First-principles data

At the r²SCAN+rVV10, with HSE06's ε∞ level, K2TlGdI6 (R3) shows a highest piezoelectric coupling k² for thickness-longitudinal vibration of 0.6 % and a maximum piezoelectric energy-harvesting FOM (e31,f)²/(ε_0ε_r) of 0.2 GPa. At the r²SCAN+U, with HSE06's ε∞ level, Ca4Al3CrSiBO14 (No. 1) shows a highest piezoelectric coupling k² for thickness-longitudinal vibration of 3.3 %, a maximum longitudinal piezoelectric voltage coefficient of 84.4 mV m/N, a maximum piezoelectric energy-harvesting FOM (e31,f)²/(ε_0ε_r) of 5.3 GPa and a largest squared coupling factor of the thickness-shear mode of 8.0 %.